Calculated properties

compound  space group  functional  real part of the dielectric function at 633 nm  ε2 at 633 nm
TiSb3S8  R-3m  r²SCAN+rVV10  5.8  3.3